Calculated properties

| Formula | Symmetry | Theory | CIELAB lightness L* | CIELAB a* | b* value | C* value in CIELAB color space |
|---|---|---|---|---|---|---|
| Mg$_4$Rh$_5$Sn | P4/mmm, #123 | r2SCAN | 80 | -2 | 9 | 9 |
| Sr$_4$NiRh$_2$C$_5$ | C2/m, #12 | r2SCAN | 65 | 1 | 2 | 2 |
| Y$_2$Cu$_4$GaAl$_3$ | P$\bar{4}$m2, #115 | r2SCAN | 73 | 20 | 5 | 21 |
| NiCu$_4$Zn$_5$ | P4/mmm, #123 | r2SCAN | 88 | 1 | 31 | 31 |
| MoPdPt | Pnma, #62 | r2SCAN | 82 | 1 | -3 | 3 |
| Mn$_4$Co$_3$Ni | P4/mmm, #123 | r2SCAN | 74 | 1 | -5 | 5 |
| Ca$_3$Au$_4$Zn$_4$ | Immm, #71 | r2SCAN | 85 | 4 | 3 | 5 |
| PtAg$_2$Au$_4$ | C2/m, #12 | r2SCAN | 83 | 1 | 8 | 8 |
| LaRuRh2Ga4 | R-3m | r2SCAN | 74 | -2 | 1 | 2 |
| Pd$_4$SbTe | Cmc2$_1$, #36 | r2SCAN | 80 | 3 | 7 | 8 |
| HfNb | Imma, #74 | r2SCAN | 77 | 4 | 2 | 5 |
| Sc$_2$ZrN$_2$ | Immm, #71 | r2SCAN | 72 | 2 | 16 | 16 |